DFT results

MnAl2Te4 (I-4) by r2SCAN+rVV10, averaged at 300 K → mean hole mass 1.53 mₑ
BiLiOBr₂ (P4/nmm) by r2SCAN, averaged at 300 K → mean hole mass 1.94 mₑ